DFT results

formula, space group, case, functional, remark, result
monoclinic sodium azide, -, -, DFT-r2SCAN, -, relative energy vs. the R-3m polymorph -1.73 meV/atom
Y(SH)S, P21/m, -, r2SCAN with spin–orbit coupling, -, valence-band spin splitting Δv 0.00 meV; valence-band spin-splitting coefficient α 0.00 eV Å; conduction band spin-splitting energy 0.00 meV; spin-splitting coefficient αCB 0.00 eV Å
VIr2Zn2, Cmmm, -, r2SCAN with spin–orbit coupling, -, V orbital moment for magnetization along the b axis 0.051 μ_B; orbital contribution to the V magnetic moment with spins oriented along the a axis 0.021 μ_B
Zr4NiBi2, I4/mcm, -, DFT-r2SCAN, -, PDOS(EF) of zirconium 4d orbitals per eV per atom of Zr 1.18; PDOS(EF) of nickel 3d orbitals per eV per atom of Ni 0.58; PDOS(EF) of bismuth 6s orbitals per eV per atom of Bi 0.009; PDOS(EF) of bismuth 6p orbitals per eV per atom of Bi 0.13
CoNiCuAl, F-43m, -, DFT-r2SCAN, -, stiffness matrix element C11 199 GPa; stiffness matrix element C12 146 GPa; stiffness matrix element C44 142 GPa
IrCoAl2, P4/mmm, +3% biaxial strain in the (001) plane, HSEsol, -, electronic density of states near the Fermi level (within about 0.2 eV) 0.179 states/eV per atom; electron spin polarization in an energy window around EF 0.04 %; highest spin moment of any atom 0.970 μ_B
Mo2RuNi, Cmmm, -, MACE-MPA-0 (machine-learned potential), -, atomic volume 14 Å³/atom
MgCuGa5, P4/mmm, -, DFT-r2SCAN, "metallic, and in good metals electrons carry most of the heat", "B/G 7.54; longitudinal elastic wave velocity (vl) 3.66 km s⁻¹; transverse acoustic velocity 1.23 km s⁻¹; Debye velocity 1.40 km s⁻¹; Debye temperature (ΘD) 162 K; κph,min 0.51 W/m-K"